First-principles data

## Tl3BO3 (space group P63/m)
r²SCAN results
cell volume (Z = 2): 281.0 Å³
volume per atom: 20.07 Å³

## Ag2Au3Sn (space group #65)
r²SCAN results
cell volume (Z = 2): 220.8 Å³

## CaTe (space group P63/mmc)
r2SCAN+SOC results
cell volume (Z = 2): 131.2 Å³

## Te4Se5 (space group #5)
r2SCAN+rVV10 results
cell volume (18 atoms): 538.2 Å³

## Sr2Sc3InO8 (space group Cm)
vdW-DF3-opt1 results
cell volume (Z = 2): 354.2 Å³
volume per atom: 12.65 Å³

## PtAg8 (space group #139)
r²SCAN results
cell volume (18 atoms): 305.5 Å³
volume per atom: 16.97 Å³

## CaLaNi8C2 (space group #191)
r²SCAN results
cell volume (12 atoms): 147.4 Å³

## Mg3Be3NiO8 (space group #12)
PBEsol results
cell volume (Z = 2): 246.0 Å³